Simulation summary

NaLu$_{2}$NbO$_{6}$ (Pnnm) by hybrid DFT (HSE06) => unit cell volume 267.8 Å³, number of atoms in the cell 20
rock-salt scandium(III) nitride (Fm-3m) by DFT (r2SCAN) => unit cell volume (Z = 4) 91.78 Å³, volume per atom 11.47 Å³
ferroelectric orthorhombic zirconium(IV) oxide by r²SCAN+rVV10 => unit cell volume 135.6 Å³, number of formula units Z 4
Y$_{2}$Ag$_{4}$In$_{3}$ (P-3m1) by DFT (r2SCAN) => unit cell volume 194.5 Å³, number of atoms in the cell 9
Bi$_{4}$As$_{2}$Se$_{3}$O (Cm) by DFT (r2SCAN) => unit cell volume (20 atoms) 551.0 Å³
Rb$_{3}$BiO$_{3}$ (P2$_{1}$3) by hybrid DFT (HSE06) => unit cell volume (Z = 4) 699.7 Å³
cubic titanous fluoride by PBEsol+U => unit cell volume (Z = 1) 59.58 Å³, volume per atom 14.90 Å³
Sr$_{17}$ScCu$_{18}$P$_{18}$ (P-3m1) by DFT (r2SCAN) => unit cell volume (Z = 1) 1100 Å³
NaVN$_{2}$ (Fd-3m) by DFT (PBEsol) => unit cell volume 544.6 Å³, number of atoms in the cell 32, volume per atom 17.02 Å³
In$_{4}$GaNAs$_{4}$ (I-4) by PET-OMAD-S (machine-learned potential) => unit cell volume (20 atoms) 481.4 Å³, volume per atom 24.07 Å³
β-quartz silicon(IV) oxide by PET-MAD-S 1.6+D3(BJ) (machine-learned potential) => unit cell volume 122.3 Å³, number of formula units Z 3
HfWO$_{5}$ (Pmn2$_{1}$) by DFT (r2SCAN) => unit cell volume 198.8 Å³, number of formula units Z 2, volume per atom 14.20 Å³
magnesium dinitrate (Pa-3) by DFT (PBEsol) => unit cell volume 433.4 Å³, number of formula units Z 4
La$_{2}$RhGe$_{3}$ (P6/mmm) by DFT (r2SCAN) => unit cell volume (12 atoms) 274.6 Å³
Y3RuZn (Fmmm) by DFT (r2SCAN) => unit cell volume (Z = 8) 952.0 Å³, volume per atom 23.80 Å³
TaNbN$_{2}$ (P-3m1) by PET-OMat-S (machine-learned potential) => unit cell volume (4 atoms) 44.10 Å³, volume per atom 11.02 Å³